Calculated properties

Q: What does DFT-r2SCAN give for PbLaSbO6 (space group P312)?
A: The ΔE_f is -2.04 eV atom⁻¹.